Computed values

At the r²SCAN+U level, CoRuO4 (P21/c, no. 14) shows a Bader volume averaged over Co sites of 7.7 Å3, a Bader volume averaged over Ru sites of 9.7 Å3 and a Bader volume averaged over O sites of 11.0 Å3. According to DFT (r2SCAN), Cs2RuF6 (I4/mmm, no. 139) has an E_hull of 0.0 meV/atom, a cohesive energy per atom of 4.05 eV per atom and a calculated density of 4.33 g/cm^3.